PBEsol+DMFT gives Ti2TaAl3(010) surface (Cmmm) (film thickness 5.9 Å) an electronic specific heat coefficient C_el/T of 17.520 mJ/(mol K²).

PBEsol+DMFT gives WMo2S2Te4 (P3m1) (uniaxial strain ∥ [11-20]: +1%) an electronic specific heat coefficient C_el/T of 1.593 mJ/(mol K²).

PBEsol+DMFT gives Sc2Mn4SiGeC2 (Amm2) (shear strain of +4.5% between the [100] and [001] directions) an electronic specific heat coefficient C_el/T of 85.03 mJ/(mol K²).

PBEsol+DMFT gives Nb2W2S7Te (P3m1) an electronic specific heat coefficient C_el/T of 28.12 mJ/(mol K²).

PBEsol+DMFT gives Y2Co4Si3P (P4mm) (ε = +2% along [110], all other strain components zero) an electronic specific heat coefficient C_el/T of 29.17 mJ/(mol K²).

PBEsol+DMFT predicts that Pd6NiAg (P4/mmm) (uniaxial strain ∥ [001]: +0.5%) has an electronic specific heat coefficient C_el/T of 25.824 mJ/(mol K²).

PBEsol+DMFT gives NbVRh2Pt2Zn2 (C222) an electronic specific heat coefficient C_el/T of 18.304 mJ/(mol K²).

PBEsol+DMFT gives YTi2Ge2 (I4/mmm) an electronic specific heat coefficient C_el/T of 14.365 mJ/(mol K²).